In2AlN3 (Cmc21) by an optimally tuned hybrid (PBE-based) => tuned percentage of short-range HF exchange 20.0 %, ⟨r²⟩ − ⟨r⟩² of the Wannier function used for tuning 2.01 Å²
AlCdCuS<sub>3</sub> (Cm) by an optimally tuned hybrid (PBE-based) => tuned percentage of short-range HF exchange 26.7 %, ⟨r²⟩ − ⟨r⟩² of the Wannier function used for tuning 0.68 Å²
GeAs<sub>4</sub>Se<sub>7</sub> (P-3m1) by an optimally tuned hybrid (PBE-based) => tuned percentage of short-range HF exchange 19.4 %, ⟨r²⟩ − ⟨r⟩² of the Wannier function used for tuning 5.65 Å²
CuAu-type copper indium sulfide by an optimally tuned hybrid (PBE-based) => tuned percentage of short-range HF exchange 24.1 %, ⟨r²⟩ − ⟨r⟩² of the Wannier function used for tuning 3.83 Å²